Simulation summary

compound	space group	theory	result
Ti₄CoCu₈Al₃	P4/mmm, #123	PET-OMat-S (machine-learned potential)	volume of the conventional unit cell 217.5 Å³; number of formula units Z 1
iron mononitride (FeN)	Fm3̄m, #225	r2SCAN	volume of the conventional unit cell 75.28 Å³; number of formula units Z 4; volume per atom 9.410 Å³
LiHF2	R-3m	r2SCAN	volume of the conventional unit cell (hexagonal axes, 12 atoms) 99.36 Å³; volume per atom 8.280 Å³
LaIrH₆	R3̄m, #166	PBEsol	volume of the conventional unit cell (hexagonal axes, Z = 3) 215.2 Å³